Simulation summary

Calculations on monoclinic KMnTiCl6 (C2/c, #15) with r2SCAN+U+rVV10 yield a Bader volume averaged over K sites of 21.6 Å³, a Bader volume averaged over Mn sites of 11.2 Å³, a Bader volume averaged over Ti sites of 9.5 Å³ and a Bader volume averaged over Cl sites of 32.4 Å³.
With r2SCAN, we obtain for cubic YbTi2Al20 (Fd-3m, #227) a Bader volume averaged over Yb sites of 16.0 Å³, a Bader volume averaged over Ti sites of 11.4 Å³ and a Bader volume averaged over Al sites of 17.3 Å³.
With r2SCAN, we obtain for Fr4OsO6 (R-3c) a Bader volume averaged over Fr sites of 40.0 Å³, a Bader volume averaged over Os sites of 8.8 Å³ and a Bader volume averaged over O sites of 15.7 Å³.
With r2SCAN, we obtain for Sr3Pd7In2 (R-3m) a Bader volume averaged over Sr sites of 18.9 Å³, a Bader volume averaged over Pd sites of 22.2 Å³ and a Bader volume averaged over In sites of 18.6 Å³.
Calculations on Li2LaYSe4 (P2/m) with r2SCAN yield a Bader volume averaged over Li sites of 4.2 Å³, a Bader volume averaged over La sites of 21.4 Å³, a Bader volume averaged over Y sites of 15.3 Å³ and a Bader volume averaged over Se sites of 38.1 Å³.
Calculations on tetragonal Mg2RhAg (P4/mmm, #123) with r2SCAN yield a Bader volume averaged over Mg sites of 5.6 Å³, a Bader volume averaged over Rh sites of 28.1 Å³ and a Bader volume averaged over Ag sites of 25.1 Å³.
Calculations on monoclinic TlTi2Cl6 (C2/m, #12) with r2SCAN+U+rVV10 yield a Bader volume averaged over Tl sites of 33.0 Å³, a Bader volume averaged over Ti sites of 10.4 Å³ and a Bader volume averaged over Cl sites of 30.3 Å³.
With r2SCAN, we obtain for tetragonal UNiC2 (P4/nmm, #129) a Bader volume averaged over U sites of 16.5 Å³, a Bader volume averaged over Ni sites of 9.8 Å³ and a Bader volume averaged over C sites of 9.4 Å³.
With r2SCAN, we obtain for monoclinic Sr2AuSi (P2_1/m, #11) a Bader volume averaged over Sr sites of 21.9 Å³, a Bader volume averaged over Au sites of 37.7 Å³ and a Bader volume averaged over Si sites of 35.3 Å³.
Calculations on triclinic Na5Cu3HAs4O16 (P-1, #2) with r2SCAN+U yield a Bader volume averaged over Na sites of 8.5 Å³, a Bader volume averaged over Cu sites of 10.5 Å³, a Bader volume averaged over H sites of 1.2 Å³, a Bader volume averaged over As sites of 7.7 Å³ and a Bader volume averaged over O sites of 15.8 Å³.
Calculations on Ga2CrS4 (P-1) with r2SCAN+rVV10 yield a Bader volume averaged over Ga sites of 12.7 Å³, a Bader volume averaged over Cr sites of 10.8 Å³ and a Bader volume averaged over S sites of 26.1 Å³.
Calculations on C7H10N2 (P21/c) with r2SCAN+rVV10 yield a Bader volume averaged over C sites of 10.2 Å³, a Bader volume averaged over H sites of 5.4 Å³ and a Bader volume averaged over N sites of 15.1 Å³.
Calculations on Tl3B3Se10 (P-1) with r2SCAN yield a Bader volume averaged over Tl sites of 33.7 Å³, a Bader volume averaged over B sites of 6.4 Å³ and a Bader volume averaged over Se sites of 29.8 Å³.
With r2SCAN, we obtain for tetragonal Gd2Pd2Cd (P4/mbm, #127) a Bader volume averaged over Gd sites of 18.2 Å³, a Bader volume averaged over Pd sites of 24.7 Å³ and a Bader volume averaged over Cd sites of 26.1 Å³.
With r2SCAN+rVV10, we obtain for C10H9N3O2S2 (P-1) a Bader volume averaged over C sites of 9.0 Å³, a Bader volume averaged over H sites of 5.6 Å³, a Bader volume averaged over O sites of 16.1 Å³, a Bader volume averaged over N sites of 13.2 Å³ and a Bader volume averaged over S sites of 28.7 Å³.
Calculations on monoclinic C2H5N5 (P2_1/c, #14) with r2SCAN+rVV10 yield a Bader volume averaged over C sites of 6.5 Å³, a Bader volume averaged over H sites of 3.5 Å³ and a Bader volume averaged over N sites of 13.8 Å³.